DFT results

CeCuBi (space group F-43m) by DFT-r2SCAN => conventional cell volume (Z = 4) 303.6 Å³, volume per atom 25.30 Å³
Mo2Co intermetallic (space group I4/mcm) by EAM (force field) => unit cell volume (Z = 4) 171.8 Å³
W3MoCr2 intermetallic (space group P4/mmm) by DFT-PBEsol => volume of the conventional unit cell 84.95 Å³, number of formula units Z 1
TlLiZnS2 (thallium lithium zinc sulfide) (space group I-4m2) by SCAN+rVV10 => unit cell volume (10 atoms) 201.6 Å³
CsTaOBr2Cl2 (space group C2) by r2SCAN+D3(BJ)-ATM => cell volume (14 atoms) 386.7 Å³, volume per atom 27.62 Å³
K4ZnP2 (space group C2221) by DFT-r2SCAN => cell volume V 878.7 Å³, number of formula units Z 4
AuAg3 intermetallic (space group I4/mmm) by BEEF-vdW => cell volume V 148.5 Å³, number of atoms in the cell 8, volume per atom 18.56 Å³
Li2In2SiSe6 (space group Cc) by DFT-r2SCAN => unit-cell volume 1137 Å³, number of atoms in the cell 44
V2O5 (space group Pnma) by r2SCAN+U+rVV10 => conventional cell volume (28 atoms) 347.2 Å³, volume per atom 12.40 Å³
Pb2Bi2Se5 (lead bismuth selenide) (space group P-3m1) by r2SCAN+rVV10 => unit cell volume (9 atoms) 260.6 Å³, volume per atom 28.95 Å³
perovskite potassium zinc fluoride by PET-MAD-S 1.6 (machine-learned potential) => volume of the unit cell (Z = 1) 66.08 Å³, volume per atom 13.22 Å³
LiNiCu2 (space group Cmmm) by DFT-r2SCAN => volume of the unit cell 89.04 Å³, number of formula units Z 2
Ag4MnCoAl2S8 (space group C2) by DFT-PBEsol => unit-cell volume (32 atoms) 645.5 Å³
ZrTi3Ni4Ge4 (space group P-43m) by PBE0 => conventional cell volume 182.0 Å³, number of formula units Z 1
Li3SrInTe4 (lithium strontium indium telluride) (space group P-43m) by DFT-PBE => unit cell volume (9 atoms) 310.4 Å³
K3HPo (space group Pm-3m) by r2SCAN+rVV10 => unit cell volume (5 atoms) 155.2 Å³
La2CoNiC (lanthanum cobalt nickel carbide) (space group P4/mmm) by DFT-r2SCAN => cell volume (Z = 1) 100.0 Å³
Te2SO9 (space group Cmmm) by SevenNet-0 (machine-learned potential) => unit cell volume (Z = 2) 322.8 Å³, volume per atom 13.45 Å³
MgAs2O6 (space group P-31m) by DFT-PBEsol => conventional cell volume 90.85 Å³, number of atoms in the cell 9
Cd2SiGeP4 (space group I-4) by DFT-PBEsol => unit cell volume 344.6 Å³, number of formula units Z 2
Li2WO3(TeO3) (space group P21/c) by DFT-r2SCAN => volume of the unit cell (Z = 4) 488.4 Å³, volume per atom 12.21 Å³
hexagonal cadmium telluride by MACE-MPA-0 (machine-learned potential) => cell volume V 147.4 Å³, number of formula units Z 2
Y2Co15Cu2 intermetallic (space group C2) by DFT-r2SCAN => volume of the unit cell (Z = 2) 483.4 Å³, volume per atom 12.72 Å³
Li5V12O30 (lithium vanadium oxide) (space group C2/m) by DFT-r2SCAN => cell volume (94 atoms) 1077 Å³
Sr6PtAg intermetallic (space group Amm2) by DFT-r2SCAN => unit cell volume 650.3 Å³, number of atoms in the cell 16
PdSi2 (space group Fm-3m) by DFT (LDA) => unit cell volume (Z = 4) 187.4 Å³
ErOI (space group P4/nmm) by r2SCAN+rVV10 => cell volume (Z = 2) 137.2 Å³
VCoGe (vanadium cobalt germanide) (space group Pnma) by PET-OMAD-S (machine-learned potential) => cell volume V (12 atoms) 149.0 Å³
TaWS2Te2 (space group P3m1) by BEEF-vdW => volume of the conventional unit cell (Z = 1) 143.2 Å³
GeSn2Zn3O6 (space group P4mm) by r2SCAN+rVV10 => volume of the unit cell 175.6 Å³, number of atoms in the cell 12
Al2SeF4 (space group Fmmm) by r2SCAN+rVV10 => conventional cell volume 880.9 Å³, number of atoms in the cell 56
Sc2NbO5 (space group Cmcm) by DFT-r2SCAN => cell volume V (Z = 4) 421.4 Å³, volume per atom 13.17 Å³